DFT results

* trigonal Al2Au6Ni3Ir (space group P3m1): PET-OMat-S (machine-learned potential) volume of the unit cell (Z = 1) 195.6 Å³
* tetragonal MgI2 (space group I-42d): HSE06+D3 unit cell volume 458.8 Å³, number of formula units Z 4
* rhombohedral ordered Ge0.4Si0.6 (space group R3m): GFN1-xTB (tight binding) unit-cell volume (hexagonal axes) 686.6 Å³, number of atoms in the cell 30
* orthorhombic MgCa3O4 (space group Cmmm): r²SCAN volume of the unit cell 203.4 Å³, number of atoms in the cell 16
* SnSe (space group P63/mmc): r²SCAN volume of the conventional unit cell 110.9 Å³, number of atoms in the cell 4
* tetragonal NiTiHf2 (space group P4/mmm): PBEsol unit cell volume (Z = 1) 68.79 Å³
* monoclinic V2O3F (space group C2/m): r2SCAN+U cell volume V 255.8 Å³, number of atoms in the cell 24
* eitelite Na2MgC2O6: r²SCAN unit cell volume (hexagonal axes) 341.9 Å³, number of atoms in the cell 33